Calculated properties

formula; symmetry; functional; remark; energy of mixing from Ti2ZrMoSe8 and Ti2ZrMoS8 in the C2/m structure [meV/atom]
Ti2ZrMoSeS7; Cm, no. 8; HSE06; doubtful: it includes the strain energy of another functional's geometry; -1.528